Computed values

rev-vdW-DF2 gives Hf3Ge4Si2 [C222] a unit cell volume of 315.4 Å³ and a number of formula units Z of 2.

r2SCAN+rVV10 gives GaCd2AsS2 [Pmn21] a unit cell volume of 578.6 Å³ and a number of atoms in the cell of 24.